Computed values

Q: What does r2SCAN+SOC give for holes in CuAu-ordered CuInSe2 (remark: The undoped crystal's own electrons and holes change the coefficient by 10 μV/K or more up to 10¹⁹ per cm³ at 300 K, up to 10²⁰ at 600 K and up to 10²⁰ at 900 K, and the second set's often at heavier doping and lower temperature too. Those values, of which some even have their sign reversed, hang on the gap, and on giving electrons and holes the same relaxation time. r2SCAN usually makes a gap too narrow)?
A: The S at carrier concentration 1e+18 cm⁻³ and T = 900 K is -52 μV K⁻¹, the S at carrier concentration 1e+19 cm⁻³ and T = 900 K is -13 μV K⁻¹, the S at carrier concentration 1e+20 cm⁻³ and T = 900 K is 228 μV K⁻¹ and the S at carrier concentration 1e+21 cm⁻³ and T = 900 K is 157 μV K⁻¹.

Q: What does r2SCAN meta-GGA give for Hf3CSe3 (P21/m)?
A: The density of states at the Fermi energy including spin-orbit interaction is 0.20 per eV per atom.

Q: What does r2SCAN+rVV10 with HSE06 band edges give for Sn vacancy in MgSnSb2 (I-42d) (remark: further charges may be stable)?
A: The zero-phonon line for hole capture in charge state -2 is 0.86 eV, the Franck-Condon shift dFC for capture of a hole by a center of charge -2 is 0.50 eV, the avg. phonon energy (h⁺ capture at q = -2) is 4 meV, the lower-bound Huang-Rhys factor for capture of a hole by the defect with charge -2 is 122.6 and the classical barrier for nonradiative hole capture in charge state -2 is 0.06 eV.

Q: What does r2SCAN+rVV10 give for amorphous Al75Ge20Zr5 oxide (remark: a learned potential made the glass; this method failed its lab check; its conductivities tend to be low)?
A: The thermal conductivity (Allen-Feldman, 300 K) is 1.19 W/m-K and the thermal diffusivity (300 K) is 0.485 mm²/s.

Task: estimate the r2SCAN+rVV10 with HSE06 band edges result for hexagonal ZnO(10-10) on a pyroxene-type BiGaO3(010) substrate, fit 3.
Answer: valence band offset (film relative to the substrate) -0.329 eV and conduction band offset (film relative to the substrate) -0.749 eV

Q: What does r2SCAN meta-GGA give for YGaO3 (C2/c)?
A: The conduction-band density-of-states effective mass is 0.43 m0, the CB effective density of states at 300 K is 7e+18 per cm³, the energy of the next conduction band above the lowest one is 1.78 eV, the hole effective mass is 2.5 m0, the density of states effective mass of holes is 2.9 m0 and the NV (300 K) is 1.3e+20 per cm³.

Task: estimate the r2SCAN meta-GGA result for Ag5ZnGa4 (C2/m).
Answer: E_f 0.07 eV/atom

Task: estimate the r2SCAN+rVV10 result for La2NI3 (C2/m).
Answer: average volume per atom 33.8 Å³/atom